According to r2SCAN+U, BaGdCo2O5 (P4/mmm, #123) has a log moment slope with log volume of 0.20 and a hydrostatic bulk modulus of 135 GPa.
According to r2SCAN+U, ZnFe2AsO4 (C2/c, #15) has a density of 5.77 g/cm³.
According to r2SCAN, a (01-12) slab of LaAlH6 (R-3m, #166) (top layer H, then 2 H, from the bulk band edges) has a surface ionization energy of 6.2 eV.
According to r2SCAN, Ca4InSi3 (Pmm2) has an electrons per atom (filled shells, In 5s) of 1.4, a band centre from the Fermi level (filled shells, In 5s) of -5.64 eV, an electrons per atom (filled shells, In 5p) of 2.9, a band centre from the Fermi level (filled shells, In 5p) of -1.99 eV, an electrons per atom (filled shells, Si 3p) of 3.7 and a band centre from the Fermi level (filled shells, Si 3p) of -2.41 eV.
At the r2SCAN+rVV10 level, Na2AuInCl6 (P1) shows an energy above hull of 53 meV/atom, a cohesive energy of 3.12 eV/atom, a density of 3.79 g/cm³ and a formation energy with spin-orbit coupling of -1.455 eV/atom.
According to r2SCAN, TmPdGe (Imm2, #44) has a mean Bader basin volume (Tm) of 15.1 Å³, a mean Bader basin volume (Pd) of 21.3 Å³ and a mean Bader basin volume (Ge) of 19.8 Å³.
At the r2SCAN+SOC level, valence-band holes in BaZnPb (P63/mmc, #194) (remark: The undoped crystal's own electrons and holes change the coefficient by 10 μV/K or more up to 10²⁰ per cm³ at 300 K, up to 10²⁰ at 600 K and up to 10²¹ at 900 K, and the second set's often at heavier doping and lower temperature too. Those values, of which some even have their sign reversed, hang on the overlap, and on giving electrons and holes the same relaxation time. r2SCAN can close a real gap) shows a Seebeck coefficient at 600 K (doping 1e+18 per cm³) of -47 μV/K, a Seebeck coefficient at 600 K (doping 1e+19 per cm³) of -46 μV/K, a Seebeck coefficient at 600 K (doping 1e+20 per cm³) of -38 μV/K and a Seebeck coefficient at 600 K (doping 1e+21 per cm³) of 38 μV/K.
At the r2SCAN level, Sc3ZrPd4 (R-3m, #166) shows an absorption of a small sphere in water (400 to 700 nm) of 28 μm²/μm³ and an absorption of a small sphere in water (700 to 1350 nm) of 6.7 μm²/μm³.
At the LDA level, Mg2AgAlS4 (I-42m) (remark: doubtful: it includes the strain energy of another functional's geometry) shows a formation energy of -1.2 eV per atom.
At the r2SCAN level, Ni33Zr67 metallic glass (remark: a learned potential made the glass) shows a density of 7.103 g/cm³, a mean coordination of 12.3, a mean bond length of 2.998 Å and a formation energy of -0.183 eV/atom.
At the r2SCAN level, Sr3LaWN5 (P21/m, #11) shows a volume of 19 Å³ per atom.
At the r2SCAN+rVV10 level, C4H11BBrF4N (P21/m) shows a hole mass (along b) of 1.2 m_e.
According to PET-OMat-S (machine-learned potential), CuHg2GaS4 (I-4) has a formation energy of -0.4 eV per atom.
At the r2SCAN+rVV10 level, Pd4SnSb12 (Im-3, #204) shows an absorption of a small sphere in water (400 to 700 nm) of 12 μm²/μm³ and an absorption of a small sphere in water (700 to 1350 nm) of 4.7 μm²/μm³.
At the PBEsol+U level, Eu(ClO4)3 (P63/m, #176) shows a static dielectric constant of 8.
According to r2SCAN+rVV10 with HSE06 band edges, tetragonal SnO2 (110) with a trigonal CaIr2P2 (10-10) overlayer has a valence offset (film less substrate) of 3.16 eV and a conduction offset (film less substrate) of 0.978 eV.
At the r2SCAN level, α-NiS (P63/mmc) shows a shear modulus of 51.2 GPa, a Young's modulus of 133 GPa, a Poisson ratio of 0.30, a density of 5.37 g/cm³, a hydrostatic bulk modulus of 113 GPa and a universal anisotropy index of 0.10. When it is measured, the density is 5.5 g/cm³ (NiAs type) and the bulk modulus is 156 GPa (NiAs type, diamond-anvil powder XRD).
According to PBEsol, Sr2Cu2ZrSe5 (C2/m, #12) has a lowest optical phonon at the zone centre (negative if imaginary) of 47.56 cm⁻¹.
According to r2SCAN with HSE06 band edges, interstitial As (As_i) in monazite-type BiAsO4 has a transition level above valence band (+5/+3) of 1.58 eV, a transition level below conduction band (+5/+3) of 3.24 eV, a transition level above valence band (+3/+1) of 2.94 eV, a transition level below conduction band (+3/+1) of 1.88 eV, a transition level above valence band (+1/0) of 3.01 eV and a transition level below conduction band (+1/0) of 1.81 eV.
At the r2SCAN+U+rVV10 level, RbCoCl3 (P63/mmc, #194) shows a field gradient Vzz (Rb) of 1.76 ×10²¹ V/m², a field gradient's asymmetry (Rb) of 0.00, a quadrupole coupling size (Rb) of 5.70 MHz, a highest NQR line (Rb) of 2.85 MHz, a field gradient Vzz (Co) of 8.67 ×10²¹ V/m² and a field gradient's asymmetry (Co) of 0.00.
At the r2SCAN+D3(BJ) level, BiSAt (P21/m, #11) (under uniaxial strain of +4.5% in the [100] direction) shows a lowest optical phonon at the zone centre (negative if imaginary) of 36.67 cm⁻¹.
At the r2SCAN level, Sr5Pt4 (Pnma, #62) shows a states at Fermi level with spin-orbit coupling of 0.25 per eV per atom.
According to r2SCAN, Y2CoNiSn4 (Pm, #6) has a shear modulus of 32.4 GPa, a Young's modulus of 85.9 GPa, a Poisson ratio of 0.33, a density of 7.26 g/cm³, a hydrostatic bulk modulus of 80.8 GPa and a universal anisotropy index of 0.99.
According to r2SCAN+U, Ni8Sn7Si(BO3)16 (R-3) has a shear modulus of 94 GPa and a Young's modulus of 239 GPa.
According to r2SCAN, Pt9Zn2In (P4/mmm, #123) has a shear modulus of 71.8 GPa, a Young's modulus of 195 GPa, a Poisson ratio of 0.36, a density of 18.2 g/cm³, a hydrostatic bulk modulus of 230 GPa and a universal anisotropy index of 0.62.
According to r2SCAN, a (110) slab of pseudobrookite Sc2TiO5 has a surface energy of 0.9 J/m².
At the r2SCAN+SOC level, MgMn2Ni9 (P4/mmm, #123) shows a spin magnetisation of 1.02 T.
At the r2SCAN level, SnGe5C2 (R3m, #160) (+1.5% (0001) biaxial strain) shows a lowest optical phonon at the zone centre (negative if imaginary) of 52.19 cm⁻¹.
At the SevenNet-0 (machine-learned potential) level, NiSn2 (Fmmm, #69) shows a volume of 19 Å³ per atom.
At the r2SCAN level, La3Au5Zn6 (Immm) shows a formation energy of -0.6 eV per atom.
At the r2SCAN level, HfCoIn (Cmcm, #63) shows a reflectance (450 nm) of 51 %, a reflectance (550 nm) of 52 %, a reflectance (633 nm) of 53 % and a reflectance (650 nm) of 53 %.
According to r2SCAN+SOC, gibbsite Al(OH)3 has a valence spin splitting of 0.00 meV, a valence spin splitting coefficient α of 0.00 eV Å, a conduction spin splitting of 0.00 meV and a conduction spin splitting coefficient α of 0.00 eV Å.